* Ba3SrAg4Se6 (Cm): r²SCAN+D4 calculated E_gap 1.53 eV